DFT results

| Formula | Space group | Functional | Result |
|---|---|---|---|
| perovskite NaO3Os | - | HSEsol | volume of the conventional unit cell (20 atoms) 211.4 Å³ |
| Al3CuRh2 | Cmmm | r2SCAN+rVV10 | unit cell volume 157.1 Å³; number of formula units Z 2 |
| Hf4PtAg | P4/mmm | MACE-MPA-0 (machine-learned potential) | cell volume 119.9 Å³; number of atoms in the cell 6; volume per atom 19.98 Å³ |
| PbSe | Cmcm | rev-vdW-DF2 | unit-cell volume (8 atoms) 229.6 Å³ |
| Ir2Nb | Fd-3m | DFT-PBEsol | volume of the unit cell 377.4 Å³; number of atoms in the cell 24 |
| AuNb3 | Pm-3n | DFT-PBEsol | volume of the unit cell 138.1 Å³; number of atoms in the cell 8; volume per atom 17.26 Å³ |
| HgZn3S4 | I-42m | DFT-r2SCAN | unit cell volume 335.7 Å³; number of formula units Z 2 |
| Al2Ba4MgZn3 | Cm | DFT-HSE06 | volume of the unit cell (20 atoms) 638.0 Å³ |